Q: What does r²SCAN+U give for CoSnTeO6 [P-31c, no. 163]?
A: The Vzz at the Te nucleus is 4.10 ×10²¹ V/m², the (Vxx − Vyy)/Vzz at the Te site is 0.00, the Vzz at the O nucleus is -11.6 ×10²¹ V/m², the (Vxx − Vyy)/Vzz at the O site is 0.75, the magnitude of CQ(O) is 7.17 MHz and the highest nuclear quadrupole resonance frequency of oxygen is 1.98 MHz.

Task: estimate the r²SCAN+rVV10 result for C14H16N2O2 [C2/c, no. 15].
Answer: Vzz at the O nucleus 17.0 ×10²¹ V/m², (Vxx − Vyy)/Vzz at the O site 0.78, magnitude of CQ(O) 10.5 MHz, highest nuclear quadrupole resonance frequency of oxygen 2.89 MHz, Vzz at the N nucleus -8.68 ×10²¹ V/m² and (Vxx − Vyy)/Vzz at the N site 0.22

Task: estimate the r²SCAN+rVV10 result for manganese indium tin selenide (MnIn4SnSe8) [R3m, no. 160].
Answer: Vzz at the Mn nucleus 0.25 ×10²¹ V/m², (Vxx − Vyy)/Vzz at the Mn site 0.00, magnitude of CQ(Mn) 1.96 MHz, highest nuclear quadrupole resonance frequency of manganese 0.587 MHz, Vzz at the Sn nucleus -1.29 ×10²¹ V/m² and (Vxx − Vyy)/Vzz at the Sn site 0.00

Task: estimate the r2SCAN result for chalcopyrite CuBSe2.
Answer: Vzz at the Cu nucleus 2.82 ×10²¹ V/m², (Vxx − Vyy)/Vzz at the Cu site 0.00, magnitude of CQ(Cu) 15.0 MHz, highest nuclear quadrupole resonance frequency of copper 7.49 MHz, Vzz at the B nucleus 0.04 ×10²¹ V/m² and (Vxx − Vyy)/Vzz at the B site 0.00

Task: estimate the r2SCAN result for hafnium iron silicide (Hf6FeSi2) [P-62m, no. 189].
Answer: Vzz at the Fe nucleus 4.57 ×10²¹ V/m², (Vxx − Vyy)/Vzz at the Fe site 0.00, Vzz at the Si nucleus 1.64 ×10²¹ V/m² and (Vxx − Vyy)/Vzz at the Si site 0.00

Task: estimate the r2SCAN result for KAl(BH4)4 [Fddd].
Answer: Vzz at the K nucleus -0.94 ×10²¹ V/m², (Vxx − Vyy)/Vzz at the K site 0.12, magnitude of CQ(K) 1.37 MHz, highest nuclear quadrupole resonance frequency of potassium 0.686 MHz, Vzz at the Al nucleus 1.27 ×10²¹ V/m² and (Vxx − Vyy)/Vzz at the Al site 0.01

Task: estimate the r2SCAN result for the Ca-La-Ru compound Ca2LaRu [Pnma, no. 62].
Answer: Vzz at the La nucleus 21.3 ×10²¹ V/m², magnitude of CQ(La) 106 MHz and highest nuclear quadrupole resonance frequency of lanthanum 22.6 MHz

Q: What does r2SCAN give for BaEuCu2S2F2 [P4mm, no. 99]?
A: The Vzz at the Ba nucleus is -5.89 ×10²¹ V/m², the (Vxx − Vyy)/Vzz at the Ba site is 0.00, the magnitude of CQ(Ba) is 33.6 MHz, the highest nuclear quadrupole resonance frequency of barium is 16.8 MHz, the Vzz at the Eu nucleus is 2.00 ×10²¹ V/m² and the (Vxx − Vyy)/Vzz at the Eu site is 0.00.